Calculated properties

r²SCAN+U and HSE06 gives BaMn3(P2O7)2 (P21/c) a static k value of 8. r²SCAN predicts that Li2CdSiO4 (Pmn21, no. 31) has a static k value of 7. r²SCAN gives Hf3O3N2 (Cmc21, no. 36) a static k value of 16. r²SCAN predicts that ferroelectric RDP (RbH2PO4) has a static k value of 6. Experimentally, RbH2PO4 (I-42d) has a static permittivity of 27 (single crystal, along c, unclamped). r²SCAN predicts that In5S5Br (Pmn21) has a static k value of 26. r²SCAN gives In4SnS8 (R3m, no. 160) a static k value of 13. r²SCAN and PBEsol+U predicts that La2TiVS6 (P21/c) has a static k value of 40. HSEsol predicts that ZnInAsTe (R3m) has a static k value of 12.